DFT results

orthorhombic HfO₂ in No. 29, diffusion of interstitial H, polar orthorhombic, +1 charge state
functional: DFT-HSE06
migration barrier Em in the [0 0 1] direction: 0.83 eV

Al₂O₃, diffusion of interstitial Ni, corundum, neutral
functional: RPA+ on r²SCAN's orbitals
remark: this method missed its lab check
migration energy Em for 3D transport: 1.64 eV